DFT results

Calculations on Cs2NaGaP2 (Ibam) with vdW-DF3-opt2 yield a total magnetic moment per formula unit of 0.00 Bohr magnetons.
Calculations on CoBe4Al (F-43m) with r2SCAN meta-GGA yield a total magnetic moment per formula unit of 0.00 Bohr magnetons.
Calculations on TiWCu (No. 129) with r2SCAN meta-GGA yield a total magnetic moment per formula unit of 0.00 Bohr magnetons.
With DFT (PBE), we obtain for Mg3Mn5O12 (No. 1) a total magnetic moment per formula unit of 0.00 Bohr magnetons.